Within r²SCAN+U, monoclinic BiCrMgO5 in No. 14 is found to have an electron effective mass along b of 3.7 m_e, an electron m* at 4° relative to the a axis of 9.8 m_e and an effective mass of electrons at an angle of 4° to the normal of the ab plane of 25 m_e.
Within r²SCAN+rVV10, monoclinic C9H7NS2 in No. 14 is found to have an effective electron mass at 16° to the [10−1] direction of 3.9 m_e, an electron effective mass along b of 5.4 m_e and an effective electron mass at 31° to the [101] direction of 23 m_e.
Within r²SCAN, monoclinic B5Ca3ClH2Na2O18S2 in No. 15 is found to have an electron effective mass along b of 0.56 m_e, an effective electron mass at 7° to the [10−1] direction of 0.57 m_e and an effective mass of electrons at an angle of 21° to the normal of the (100) plane of 0.59 m_e.
Within r²SCAN, orthorhombic Al4S7Sr in No. 31 is found to have an electron m* (∥ a) of 0.30 m_e, a m_e* along c of 0.92 m_e and an electron effective mass along b of 1.7 m_e.
Within r²SCAN, monoclinic F2O2Sr2 in No. 12 is found to have an electron effective mass along b of 0.48 m_e, an electron effective mass at 20° from the c axis of 2.0 m_e and an effective mass of electrons at an angle of 20° to the normal of the (100) plane of 6.2 m_e.
Within r²SCAN+rVV10, orthorhombic C2H3ClCuN in No. 62 is found to have an electron m* (∥ a) of 0.73 m_e, an electron effective mass along b of 1.4 m_e and a m_e* along c of 32 m_e.
Within r²SCAN+rVV10, HgGa4As4Se in R3m is found to have an ab-plane effective electron mass of 0.048 m_e and a m_e* along c of 0.054 m_e.
triclinic C10H24Ga2I6P2 in No. 2 was studied in r²SCAN+rVV10, where its electron effective mass at 21° from the b axis equals 1.5 m_e, its effective electron mass at 17° to the [1−11] direction equals 2.3 m_e and its effective mass of electrons at an angle of 17° to the normal of the (100) plane equals 7.7 m_e.
ZnInGaTe4 in I-4 was studied in r²SCAN+rVV10, where its ab-plane effective electron mass equals 0.30 m_e and its m_e* along c equals 0.36 m_e.
RbNa2PtF8 in P2/m was studied in r²SCAN, where its conduction-band effective mass along the [101] axis equals 5.3 m_e.
Within r²SCAN+rVV10, monoclinic C7H7CuNO6 in No. 15 is found to have an electron effective mass at 9° from the c axis of 3.1 m_e, an effective mass of electrons at an angle of 9° to the normal of the (100) plane of 5.3 m_e and an electron effective mass along b of 6.8 m_e.
Within r²SCAN+rVV10, monoclinic GeS4Sr2 in No. 11 is found to have an electron effective mass along b of 0.64 m_e, an electron effective mass at 3° from the c axis of 0.86 m_e and an effective mass of electrons at an angle of 3° to the normal of the (100) plane of 3.1 m_e.
Within r²SCAN+rVV10, Sr2CdBiAs in Cmc21 is found to have an electron effective mass along b of 0.098 m_e, a m_e* along c of 0.10 m_e and an electron m* (∥ a) of 0.11 m_e.
CsVO(SO4)2 in P21/c was studied in r²SCAN, where its electron effective mass along b equals 3.5 m_e.
Within r²SCAN, Sr3Ga4O9 in P-1 is found to have an electron effective mass at 22° from the normal to the ac plane of 0.37 m_e, an electron m* at 26° relative to the a axis of 0.40 m_e and an effective mass of electrons at an angle of 34° to the normal of the ab plane of 0.40 m_e.
Within r²SCAN, Cs3RbTc2O8 in C2/m is found to have an electron effective mass along b of 3.1 m_e, an electron m* at 9° relative to the a axis of 3.2 m_e and an effective mass of electrons at an angle of 9° to the normal of the ab plane of 4.7 m_e.
monoclinic Br6FrI in No. 12 was studied in r²SCAN+rVV10, where its effective mass of electrons at an angle of 25° to the normal of the ab plane equals 0.23 m_e, its electron effective mass along b equals 0.31 m_e and its effective electron mass at 5° to the [10−1] direction equals 49 m_e.
monoclinic Ca3Fe2Ga2O10 in No. 7 was studied in r²SCAN+U, where its electron effective mass perpendicular to the ab plane equals 0.40 m_e, its electron effective mass along b equals 2.2 m_e and its electron m* (∥ a) equals 3.6 m_e.
Within r²SCAN+rVV10, Ba2LaNpS6 in P21/c is found to have an electron effective mass at 2° from the c axis of 31 m_e and an electron effective mass along b of 37 m_e.
Within r²SCAN, rhombohedral Ba3O9Tm4 in No. 155 is found to have an ab-plane effective electron mass of 1.5 m_e and a m_e* along c of 0.72 m_e.
Within r²SCAN, tetragonal LaMnOSb in No. 129 is found to have an ab-plane effective electron mass of 2.4 m_e and a m_e* along c of 3.1 m_e.
Within r²SCAN+U, Ca2MnGeO6 in P21/c is found to have an electron effective mass along b of 1.1 m_e, an effective mass of electrons at an angle of 4° to the normal of the ab plane of 1.2 m_e and an electron m* at 4° relative to the a axis of 1.3 m_e.
C12H8O2 in P21/c was studied in r²SCAN+rVV10, where its electron m* at 3° relative to the a axis equals 0.93 m_e and its effective mass of electrons at an angle of 3° to the normal of the ab plane equals 10 m_e.
Within r²SCAN, monoclinic AgAlSSe in No. 9 is found to have an effective mass of electrons at an angle of 16° to the normal of the (100) plane of 0.20 m_e, an electron effective mass along b of 0.22 m_e and an electron effective mass at 16° from the c axis of 0.22 m_e.
Within r²SCAN+rVV10, monoclinic C8H12O4S in No. 4 is found to have an electron effective mass along b of 4.2 m_e, an effective mass of electrons at an angle of 17° to the normal of the (100) plane of 6.0 m_e and an electron effective mass at 17° from the c axis of 12 m_e.
monoclinic AcC2LiO6 in No. 15 was studied in r²SCAN, where its effective mass of electrons at an angle of 18° to the normal of the ab plane equals 1.9 m_e, its electron effective mass along b equals 3.5 m_e and its electron m* at 18° relative to the a axis equals 4.0 m_e.
rhombohedral lanthanum nickel manganese oxide was studied in r²SCAN+U, where its ab-plane effective electron mass equals 1.4 m_e and its m_e* along c equals 1.1 m_e.
monoclinic C8H17NO2 in No. 4 was studied in r²SCAN+rVV10, where its conduction-band effective mass along the [10−1] axis equals 2.3 m_e, its electron effective mass along b equals 4.9 m_e and its effective electron mass at 24° to the [101] direction equals 10 m_e.
Ag3TiF7 in R3m was studied in r²SCAN, where its ab-plane effective electron mass equals 0.82 m_e and its m_e* along c equals 0.58 m_e.
monoclinic CsGePuTe3 in No. 11 was studied in r²SCAN+rVV10, where its electron effective mass along b equals 0.31 m_e, its electron m* at 6° relative to the a axis equals 3.1 m_e and its effective mass of electrons at an angle of 6° to the normal of the ab plane equals 22 m_e.
Within r²SCAN+U, rhombohedral CuFeLa2O6 in No. 148 is found to have an ab-plane effective electron mass of 1.6 m_e and a m_e* along c of 1.2 m_e.
Within r²SCAN, rhombohedral F6SeSr in No. 166 is found to have an ab-plane effective electron mass of 3.1 m_e and a m_e* along c of 1.4 m_e.